DFT results

According to DFT-PBEsol, Cl₂LiO₄Sb₃ in Amm2 (remark: doubtful) has an electron effective mass of 0.56 electron masses. At the DFT-HSE06 level, a vanadium self-interstitial in scheelite LuO₄V shows a transition level above valence band (+5/+4) of 1.01 eV, a transition level below conduction band (+5/+4) of 3.16 eV, a transition level above valence band (+4/+3) of 1.14 eV, a transition level below conduction band (+4/+3) of 3.03 eV, a transition level above valence band (+3/+2) of 1.93 eV and a transition level below conduction band (+3/+2) of 2.24 eV. According to DFT-r2SCAN, Mg₅Pt₄Y₉ in P4/mmm has a states at the Fermi level per eV per atom of its element (Y 4d) of 0.98 and a states at the Fermi level per eV per atom of its element (Pt 5d) of 0.14. According to DFT-r2SCAN, Ca8Rh3Ag2 in Cmmm has a calculated band gap of 0.00 eV. According to DFT-r2SCAN, Ag₂HgS₃SeSn in Cm ([010] axis strained uniaxially by +1%) has a volume of 25.6 Å³ per atom. At the band alignment in G0W0 (on r²SCAN's bands) level, a GaGeH₃CO₃(0001) slab in R3̄ shows a surface ionisation energy by G0W0 at the most stable face of 7.90 eV and a surface electron affinity by G0W0 at the most stable face of 1.10 eV. At the r²SCAN+rVV10 level, a hexagonal Co(101̄1)/Si₂CN₄(100) junction shows a shortest distance across of 2.05 Å and an interface dipole of -0.275 eV. According to LC-ωPBE, K₂S₅Sn₂ in C2/c (geometry from r2SCAN plus rVV10 nonlocal correlation) has a calculated least direct gap of 7.26 eV. At the DFT-r2SCAN level, CLa₂ScSn in P4/mmm shows a mean Bader charge (La) of 1.37 e, a mean Bader charge (Sc) of 1.46 e, a mean Bader charge (Sn) of -2.01 e and a mean Bader charge (C) of -2.18 e. At the DFT-r2SCAN level, La₂Mg₃Y in P4/mmm shows a states at the Fermi level per eV per atom of its element (La 5d) of 1.66, a states at the Fermi level per eV per atom of its element (La 4f) of 0.15 and a states at the Fermi level per eV per atom of its element (Y 4d) of 1.53. At the DFT-r2SCAN level, WO3 in Pnma shows a field gradient Vzz (W) of -0.61 ×10²¹ V/m² and a field gradient's asymmetry (W) of 0.87. According to r²SCAN+rVV10, amorphous As25Se60Te15 (remark: a learned potential made the glass; its conductivities tend to be high) has a Cahill-Pohl minimum thermal conductivity at 300 K of 0.25 W/(m K), a Cahill-Pohl minimum thermal conductivity at high temperature of 0.25 W/(m K), a longitudinal speed of sound of 2.16 km/s and a transverse speed of sound of 1.12 km/s. At the DFT-r2SCAN level, B₂O₇Pb₂Si in P4̄2₁m shows a density of 6.892 g/cm³, a mean distance to the nearest neighbour of 1.670 Å, a lattice constant a of 7.238 Å, a lattice constant c of 5.300 Å and a mean distance from the Pb site to its 8 nearest neighbours of 2.626 Å. According to r²SCAN+rVV10, V2CTe2 in P-3m1 has a states at Fermi level with spin-orbit coupling of 0.39 per eV per atom. According to DFT-r2SCAN, VMo2Cr in P4/mmm has an interband ε2 (3 eV) of 25 and an interband ε2 (5 eV) of 16. At the a dielectric-dependent hybrid + spin-orbit coupling level, a Ba₀.₅Sr₀.₅TiO₃/PbSn₀.₅Ti₀.₅O₃ heterostructure, coherently strained to (001)-oriented SrTiO₃ (remark: this method failed a lab check: barrier for electrons) shows an electron barrier from the first layer into the second of 0.388 eV. At the PET-OMAD-S (machine-learned potential) level, Sn3SiO8 in Immm shows a lowest optical phonon at the zone centre (negative if imaginary) of 103.6 cm⁻¹, a mean lattice thermal conductivity at 300 K of 16.91 W/(m K) and a mean lattice thermal conductivity at 300 K with a single isotope of each element of 17.44 W/(m K). According to DFT-HSE06, Ca2TaWO6 in P21/c has a sizes of the largest moments within atomic spheres (W) of 1.37 μB. According to DFT-PBEsol, In3GaN2SbP in Cm has a lowest optical phonon at the zone centre (negative if imaginary) of 42.41 cm⁻¹. At the DFT-r2SCAN level, B₂C₂Mg in Pnnm (evaluated at temperature T = 300 K) shows a cubic forces at classical thermal displacements percent of harmonic of 10, a four phonon percent of heat carrying phonons scattering of 4 and a tunnelling percent of conductivity of 1. At the DFT-r2SCAN level, a BCo₂Fe(021) slab in Pnma shows a surface energy of 2.74 J/m². At the DFT-r2SCAN level, a substitutionally disordered alloy of Cr₀.₂₅Mn₀.₇₅Si in P2₁3 shows a mixing energy of 0.7 meV/atom, an interaction parameter of 0.008 eV per shared site, a net spin moment of 0.88 μB/atom, a density of 5.76 g/cm³ and a volume above Vegard's law of -0.7 %. At the DFT-r2SCAN level, Ga₂Mg₈Rh in C2/m shows a calculated band gap of 0.00 eV. At the DFT-r2SCAN level, K₃O₄Sb in P2/c shows a calculated least direct gap of 2.82 eV and a calculated band gap with spin-orbit coupling of 2.69 eV.